First-principles data

* SrH2 [Fm-3m]: PBE conventional cell volume (Z = 4) 203.2 Å³, volume per atom 16.94 Å³
* Sc3CoRh2Pt6 [#12]: HSE06 conventional cell volume (24 atoms) 368.1 Å³, volume per atom 15.34 Å³
* CaLaIrGa [#38]: r2SCAN conventional cell volume (8 atoms) 199.0 Å³, volume per atom 24.88 Å³
* CsInI2 [#166]: r2SCAN conventional cell volume (hexagonal axes) 605.5 Å³, number of atoms in the cell 12
* Fe2Co3Pt2 [#12]: r2SCAN (remark: doubtful: it relaxed to a cell whose proportions differ from the given one's by over 8%) conventional cell volume 178.6 Å³, number of atoms in the cell 14, volume per atom 12.76 Å³
* Hf3CN2 [#164]: PET-OMAD-S (machine-learned potential) conventional cell volume 70.03 Å³, number of formula units Z 1
* Sc2HfO [#194]: PBEsol conventional cell volume (8 atoms) 132.8 Å³, volume per atom 16.60 Å³
* β-FeB [#62]: r2SCAN conventional cell volume (8 atoms) 65.20 Å³, volume per atom 8.150 Å³
* In3GaAsSb3 [#25]: AM05 conventional cell volume 257.4 Å³, number of formula units Z 1, volume per atom 32.18 Å³
* GeSiN2O [#8]: SevenNet-0+D3(BJ) (machine-learned potential) conventional cell volume 255.2 Å³, number of formula units Z 4
* Ge3N4 [I-43d]: r2SCAN conventional cell volume 315.3 Å³, number of atoms in the cell 28
* CaIn [#221]: r2SCAN conventional cell volume (Z = 1) 56.58 Å³
* LaRuSn3 [Pm-3n]: r2SCAN conventional cell volume (40 atoms) 947.6 Å³
* (NH4)2NaInF6 [#225]: r2SCAN conventional cell volume 630.0 Å³, number of formula units Z 4
* RbScSiO4 [#82]: r2SCAN conventional cell volume 261.8 Å³, number of atoms in the cell 14
* YThSi2 [#15]: r2SCAN conventional cell volume 741.8 Å³, number of atoms in the cell 32, volume per atom 23.18 Å³
* PbIn32Sn8S31 [#146]: HSEsol conventional cell volume (hexagonal axes) 5739 Å³, number of formula units Z 3, volume per atom 26.57 Å³
* CsLa3Sb2Te2 [#194]: r2SCAN+rVV10 conventional cell volume 618.7 Å³, number of formula units Z 2, volume per atom 38.67 Å³
* GeSi2O6 [C222]: SevenNet-0 (machine-learned potential) conventional cell volume 268.1 Å³, number of formula units Z 2, volume per atom 14.89 Å³
* Ba3Fe2PbO9 [#164]: PBEsol (remark: not the ground state) conventional cell volume 196.1 Å³, number of formula units Z 1
* Cu2HfTe3 [C2/m]: r2SCAN+rVV10 conventional cell volume (24 atoms) 587.5 Å³
* ZnTe: r2SCAN conventional cell volume 228.6 Å³, number of atoms in the cell 8
* FrFeSn2O6 [#162]: r2SCAN+U conventional cell volume 187.6 Å³, number of atoms in the cell 10
* CaSn2S3 [#139]: r2SCAN conventional cell volume (Z = 2) 291.1 Å³